GeTiO4 (Pmmm, #47) by rigid-ion Morse (force field) => cell volume 119.1 Å³, number of formula units Z 2
TlBiCl6 (P312, #149) by vdW-DF => unit cell volume 245.9 Å³, number of atoms in the cell 8
Be4TeO7 (F-43m, #216) by PET-OMat-S+D3(BJ) (machine-learned potential) => conventional cell volume (48 atoms) 441.5 Å³
CdMg3SeTe3 (Pmm2, #25) by PET-MAD-S 1.6 (machine-learned potential) => unit cell volume (8 atoms) 258.0 Å³, volume per atom 32.24 Å³
Sn2CSe6 (C222, #21) by PBEsol+D3(BJ) => unit-cell volume 566.5 Å³, number of atoms in the cell 18
La4IrRh3Au2 (Cm, #8) by DFT-PBEsol => cell volume V 446.1 Å³, number of atoms in the cell 20
CsBSe3 (Cc) by r²SCAN+rVV10 => unit cell volume 570.0 Å³, number of formula units Z 4
MnAgIn2Te4 (I-42m, #121) by DFT-PBEsol => conventional cell volume 527.1 Å³, number of formula units Z 2
U5ON3 (P21/m) by DFT-r2SCAN => conventional cell volume (Z = 2) 269.5 Å³, volume per atom 14.97 Å³
SrV4O10 (P-1, #2) by PBE+U => volume of the unit cell (30 atoms) 405.9 Å³
Li4BeAl6SiO8N4 (Pmn21) by r²SCAN+rVV10 => unit cell volume 466.6 Å³, number of formula units Z 2
PbSn2S2Se (Cmc2_1, #36) by DFT-PBEsol => volume of the unit cell 621.6 Å³, number of formula units Z 4
ordered Ta0.5Nb0.5Bi (Imm2, #44) by PET-OMat-S (machine-learned potential) => cell volume (8 atoms) 186.8 Å³, volume per atom 23.35 Å³
C15 GdIr2 by DFT-PBEsol => volume of the conventional unit cell 424.1 Å³, number of formula units Z 8
Li2Mn3GaO8 (P2/c, #13) by PBE+U => cell volume 291.8 Å³, number of formula units Z 2
BaPbAsI (Pmm2, #25) by PET-OMAD-S (machine-learned potential) => unit cell volume 193.8 Å³, number of atoms in the cell 4, volume per atom 48.46 Å³
Mo4N3 (I4/mmm, #139) by DFT-r2SCAN => unit cell volume (Z = 2) 153.4 Å³, volume per atom 10.96 Å³
MnFeAlS4 (P4_122, #91) by DFT-r2SCAN => volume of the unit cell (Z = 4) 517.4 Å³, volume per atom 18.48 Å³
PbSiSe3 (C2/m, #12) by r²SCAN+rVV10 => conventional cell volume (Z = 4) 552.0 Å³
Pb2TiSnO6 (P4/mmm) by DFT-PBEsol => cell volume 128.0 Å³, number of formula units Z 1
K2SnBrI3 (I4mm, #107) by PET-OMat-S (machine-learned potential) => volume of the conventional unit cell (Z = 2) 685.9 Å³
TiTaSi4 (Pmma, #51) by DFT (LDA) => unit cell volume 169.2 Å³, number of formula units Z 2, volume per atom 14.10 Å³
Y2O2Te (I4/mmm) by DFT-r2SCAN => volume of the unit cell (Z = 2) 192.0 Å³
LaInOSe2 (Aem2, #39) by DFT-r2SCAN => unit cell volume 463.2 Å³, number of atoms in the cell 20, volume per atom 23.16 Å³
La2PtNiN (P4/mmm, #123) by DFT-HSE06 => volume of the conventional unit cell 98.19 Å³, number of atoms in the cell 5
ZnRh2SiS6 (P-31c, #163) by r²SCAN+rVV10 => cell volume V 345.0 Å³, number of formula units Z 2, volume per atom 17.25 Å³
GaN (P6_3/mmc, #194) by DFT (LDA) => volume of the conventional unit cell 59.98 Å³, number of atoms in the cell 4
La2Ir2Au (Immm, #71) by DFT-r2SCAN => conventional cell volume (10 atoms) 226.3 Å³
RbYCr2O6 (P4/mmm, #123) by PET-OMat-S (machine-learned potential) => cell volume V 115.7 Å³, number of formula units Z 1, volume per atom 11.57 Å³
FeNiSi (Pnma) by DFT-r2SCAN => cell volume V 136.7 Å³, number of atoms in the cell 12
Nb2Co2GaBi (I-42d, #122) by DFT-HSE06 => unit-cell volume (24 atoms) 399.2 Å³
Sc2Rh6P (Fm-3m, #225) by DFT-r2SCAN => unit cell volume (Z = 4) 547.2 Å³